V3CoNi2Si3 (Pnma, orthorhombic) by r²SCAN => volume of the conventional unit cell (36 atoms) 436.7 Å³
Pb2HfSnO6 (R3m) by PW91 => volume of the conventional unit cell (hexagonal axes) 437.7 Å³, number of atoms in the cell 30
ordered HgS0.25Se0.75 (P-43m, cubic) by MS0 => cell volume (8 atoms) 227.1 Å³
Sn2Pb3S3Se2 (R-3m) by HISS => unit cell volume (hexagonal axes) 799.2 Å³, number of atoms in the cell 30